According to PET-OMat-S (machine-learned potential), orthorhombic Zr3CN2 [Immm, #71] has a volume of the conventional unit cell of 149.4 Å³ and a number of formula units Z of 2.